Calculated properties

- Al₁₀Ag₂La [Fmmm]: DFT (r2SCAN) CIELAB lightness L* 90, redness (a*) 1, CIE b* 2, CIE 1976 a,b chroma 2
- ZrMnIn5 [P4/mmm]: DFT (r2SCAN) plasma energy ħω_p 2.97 eV, vF,rms 5.16 ×10⁵ m/s, bulk resistivity × electron mean free path 32.6 ×10⁻¹⁶ Ω m², ħω_p,min 2.93 eV, maximum Drude plasma frequency 2.98 eV, best-axis ρλ 32.3 ×10⁻¹⁶ Ω m²